Computed values

BaNa2OS4U in No. 44 was studied in r2SCAN, where its total spin moment equals 0.00 μB per formula unit. Within r2SCAN, Co13Pd2 in No. 2 is found to have a total spin moment of 24.85 μB per formula unit. LiNNi3 in No. 221 was studied in r2SCAN, where its total spin moment equals 1.42 μB per formula unit. pararammelsbergite (As2Ni) was studied in r2SCAN, where its total spin moment equals 0.00 μB per formula unit. AlIn15Sb16 in No. 8 was studied in r2SCANh, where its total spin moment equals 0.00 μB per formula unit. Within r2SCAN, Ge2MnPdSr in No. 119 (remark: other calculations of this phase find no net moment) is found to have a total spin moment of 3.50 μB per formula unit. LiPdPtZn in No. 216 was studied in r2SCAN, where its total spin moment equals 0.00 μB per formula unit. Within PBE, Ni3S4 in No. 227 is found to have a total spin moment of 0.00 μB per formula unit.